compound & symmetry & theory & remark & result \\
\hline
rhombohedral CaPdAlGe & #160 & DFT-r2SCAN & - & basal-plane ρ$_{e}$-ph at 300 K 32.86 μΩ-cm; e-ph resistivity at 300 K (I ∥ c) 54.01 μΩ-cm; EPC constant λ 0.715; mean free path of electrons at 300 K 4.201 nm \\
hexagonal LuCo$_{3}$B$_{2}$ & #191 & DFT-PBEsol & - & basal-plane ρ$_{e}$-ph at 300 K 60.78 μΩ-cm; e-ph resistivity at 300 K (I ∥ c) 5.462 μΩ-cm; EPC constant λ 0.274; mean free path of electrons at 300 K 8.215 nm \\
hexagonal NbCu$_{2}$ & #191 & DFT-PBEsol & doubtful & basal-plane ρ$_{e}$-ph at 300 K 29.79 μΩ-cm \\